First-principles data

formula, space group, theory, result
hexagonal Ba2NiSi3, "P-62m, no. 189", r²SCAN, cell volume (18 atoms) 439.9 Å³
tetragonal MnAu5Ag2, "I4/mmm, no. 139", LDA, cell volume 256.6 Å³; number of atoms in the cell 16; volume per atom 16.04 Å³
rhombohedral GaAlSbAs, "R3m, no. 160", r²SCAN+rVV10, cell volume (hexagonal axes) 309.7 Å³; number of formula units Z 3
ScAgO2, P3m1, MS-PBEl, cell volume (4 atoms) 54.22 Å³
rock-salt AlAs, Fm-3m, GGA-PBE, cell volume 149.2 Å³; number of atoms in the cell 8; volume per atom 18.65 Å³
tetragonal Rb2ZrBr4Cl2, "I4/mmm, no. 139", r²SCAN+rVV10, cell volume 567.5 Å³; number of atoms in the cell 18
cubic CsCd13, "Fm-3c, no. 226", PET-OMat-S (machine-learned potential), cell volume 2840 Å³; number of formula units Z 8
tetragonal Al4SnSiSe2, "I-4, no. 82", r²SCAN, cell volume (16 atoms) 402.0 Å³
tetragonal YIr2Ge2, "I4/mmm, no. 139", r²SCAN, cell volume 175.3 Å³; number of atoms in the cell 10; volume per atom 17.53 Å³
orthorhombic TiSi, "Cmmm, no. 65", PW91, cell volume 59.01 Å³; number of formula units Z 2
tetragonal Sr2MgBN3, "P4/mmm, no. 123", GGA-PBEsol, cell volume (7 atoms) 109.1 Å³
pre-perovskite PbTiO3, -, r²SCAN, cell volume (Z = 8) 588.4 Å³; volume per atom 14.71 Å³
rhombohedral CaGe2P2, "R-3m, no. 166", PET-MAD-S 1.6 (machine-learned potential), "cell volume (hexagonal axes, 15 atoms) 308.6 Å³"
ScFeGa, C2/m, r²SCAN, cell volume (Z = 4) 199.7 Å³
orthorhombic Ir2NiCu2Al5, "Amm2, no. 38", GGA-PBEsol, cell volume (Z = 2) 257.8 Å³
trigonal TiO2, "P3221, no. 154", rigid-ion Morse (force field), cell volume (Z = 3) 172.7 Å³
cubic Li2O, "Fm-3m, no. 225", r²SCAN+D4, cell volume (12 atoms) 94.80 Å³
cubic NaLiO, "F-43m, no. 216", GGA-PBEsol, cell volume (Z = 4) 137.1 Å³
monoclinic Be2HgZnSe4, "Cm, no. 8", r²SCAN+D3(BJ), cell volume 336.3 Å³; number of atoms in the cell 16; volume per atom 21.02 Å³
rhombohedral Hg2Zn3SeTe4, "R3m, no. 160", GGA-PBEsol, "cell volume (hexagonal axes, 30 atoms) 879.1 Å³"
vacancy-ordered double perovskite Cs2WCl6, "Fm-3m, no. 225", GGA-PBE, cell volume 1076 Å³; number of atoms in the cell 36; volume per atom 29.88 Å³
tetragonal Sr2CuInO3S, "P4/nmm, no. 129", vdW-DF3-opt1, cell volume 254.8 Å³; number of atoms in the cell 16
monoclinic ZnV7O17, "C2/m, no. 12", r²SCAN+U, cell volume 1445 Å³; number of atoms in the cell 100; volume per atom 14.45 Å³
monoclinic Pb2SiC, "Cm, no. 8", r²SCAN, cell volume 352.9 Å³; number of formula units Z 4
TaNbP2, Imm2, GGA-PBE, cell volume (8 atoms) 127.8 Å³
LaVI5O16, P21/c, BLYP, cell volume 1583 Å³; number of atoms in the cell 92
trigonal BeHg4S5, "P3m1, no. 156", r²SCAN, cell volume (20 atoms) 474.3 Å³; volume per atom 23.71 Å³
PtNi2Al, I-4m2, EAM (force field), cell volume 102.9 Å³; number of formula units Z 2
monoclinic PbTiO2, "P2/m, no. 10", r²SCAN+U+rVV10, cell volume (Z = 20) 1232 Å³
cubic Mo6IrRh, "Pm-3, no. 200", HISS+SOC, cell volume 119.2 Å³; number of atoms in the cell 8; volume per atom 14.89 Å³
hexagonal AuCuAl2O4, "P-6m2, no. 187", SevenNet-l3i5 (machine-learned potential), cell volume (8 atoms) 87.04 Å³
trigonal MgLaPd2Ge2, "P-3m1, no. 164", SevenNet-l3i5 (machine-learned potential), cell volume 117.9 Å³; number of formula units Z 1; volume per atom 19.65 Å³